DFT results

| Crystal | Symmetry | Functional | Remark | Result |
|---|---|---|---|---|
| W2Mo4Co3Ru intermetallic | Amm2, orthorhombic | PBEsol | doubtful | unit cell volume 275.1 Å³; number of formula units Z 2 |
| TiPSe | Immm, orthorhombic | r2SCAN | - | unit cell volume 199.8 Å³; number of atoms in the cell 12 |
| Mg3IrPd2Ga3 | P-62m | r2SCAN | - | unit cell volume 144.5 Å³; number of atoms in the cell 9 |
| fcc Cd | - | LDA | - | unit cell volume (4 atoms) 79.28 Å³ |
| Rh2PdZn3 intermetallic | Cmmm, orthorhombic | r2SCAN | - | unit-cell volume (12 atoms) 161.5 Å³ |
| neptunium sulfide NpS | Pm-3m, cubic | HSE06 | - | cell volume 41.02 Å³; number of formula units Z 1 |
| gadolinium tantalum oxide Gd2TaO5 | P4_2/m, tetragonal | r2SCAN | - | volume of the unit cell 452.2 Å³; number of atoms in the cell 32 |
| BaW2O4(PO4)2 | P2_1/c, monoclinic | r2SCAN | - | cell volume 461.4 Å³; number of formula units Z 2 |
| potassium magnesium zinc fluoride K2MgZnF6 | Fm-3m, cubic | PBEsol | - | unit-cell volume 520.2 Å³; number of formula units Z 4; volume per atom 13.00 Å³ |
| Li2PbHfSe4 | Pmm2 | PBEsol | - | volume of the conventional unit cell (8 atoms) 182.9 Å³ |
| AgCuAl2 intermetallic | P6_3mc, hexagonal | LAK | - | unit-cell volume 128.7 Å³; number of atoms in the cell 8 |
| platinum iodide PtI4 | C2/c, monoclinic | rev-vdW-DF2 | - | volume of the conventional unit cell (20 atoms) 690.0 Å³ |
| rock-salt HgS | Fm-3m, cubic | PET-OMat-S (machine-learned potential) | - | volume of the unit cell (Z = 4) 173.7 Å³ |
| Ba2Cu2HfSe4S | Cm, monoclinic | SOGGA | - | volume of the conventional unit cell 461.9 Å³; number of atoms in the cell 20 |
| Nb3Ru intermetallic | Pm-3n, cubic | PBEsol | - | volume of the unit cell 132.9 Å³; number of atoms in the cell 8 |
| Ti5CO5 | C2/m, monoclinic | r2SCAN+rVV10 | - | conventional cell volume 222.4 Å³; number of formula units Z 2 |